First-principles data

compound  space group  system  theory  result
rock-salt BaO  Fm-3m  +4.5% shear strain between [001] and [110]  r²SCAN  strain-induced change in total energy 4.657 meV per atom; shearing stress (τ) 1.554 GPa
SbO₂At  Cmcm, orthorhombic  under biaxial strain of +1% in the (001) plane  r2SCAN+D3(BJ)  strain-induced change in total energy 2.523 meV per atom; avg. in-plane stress (+ = tension) 1.855 GPa
AuAgCl₆  P312, trigonal  +3.38% shear deformation between [0001] and [1-100]  r²SCAN  strain-induced change in total energy 0.700 meV per atom; shearing stress (τ) 0.278 GPa
InGa₂BSb₃P  Cm, monoclinic  under biaxial strain of +1% in the (010) plane  CAM-B3LYP  strain-induced change in total energy 2.589 meV per atom; avg. in-plane stress (+ = tension) 1.659 GPa
SnGe₇Si₄  P1, triclinic  under biaxial strain of -1.6% in the (001) plane  r²SCAN  strain-induced change in total energy 7.014 meV per atom; avg. in-plane stress (+ = tension) -3.181 GPa
Ga₃AlP₂As₂  P3m1, trigonal  +1.6% axial strain in the [1-100] direction  optB88-vdW  strain-induced change in total energy 1.997 meV per atom; uniaxial stress (+ tensile, − compressive) 1.876 GPa
Ga₂SiSe  I-42d, tetragonal  under biaxial strain of +0.5% in the (100) plane  PBEsol+D3  strain-induced change in total energy 0.326 meV per atom; avg. in-plane stress (+ = tension) 0.445 GPa
Mg₄TaNbN₆  Cm, monoclinic  under biaxial strain of +1.6% in the (100) plane  GGA-PBEsol  strain-induced change in total energy 3.252 meV per atom; avg. in-plane stress (+ = tension) 2.506 GPa